ZnCa₂Te₃ (P3̄m1, No. 164) by PET-MAD-S 1.6 (machine-learned potential) -> frequency of the lowest Γ-point optical mode (negative values denote imaginary frequencies) 40.03 cm-1